[r2SCAN+U] Ca2NiTeO6 (P2_1/c), absolute temperature 300 K: lattice thermal conductivity (a) = 5.6 W/(m K), lattice thermal conductivity (b) = 5.3 W/(m K), lattice thermal conductivity (c) = 5.7 W/(m K)
[r2SCAN+U] Cs2RbV3F12 (P-1), absolute temperature 300 K: lattice thermal conductivity (a) = 0.64 W/(m K), lattice thermal conductivity (b) = 0.97 W/(m K), lattice thermal conductivity (c) = 0.97 W/(m K)
[r2SCAN+rVV10] WMo3Te4S4 (P-6m2), at 600 K (remark: metallic, and in good metals electrons carry most of the heat; the lattice part leaves out scattering by electrons, so may be too high): lattice thermal conductivity (a) = 25 W/(m K), lattice thermal conductivity (b) = 25 W/(m K), lattice thermal conductivity (c) = 0.46 W/(m K)
[r2SCAN+U] Fe(SeO3)F (P2_1/c), absolute temperature 600 K: lattice thermal conductivity (a) = 2.3 W/(m K), lattice thermal conductivity (b) = 2.0 W/(m K), lattice thermal conductivity (c) = 3.0 W/(m K)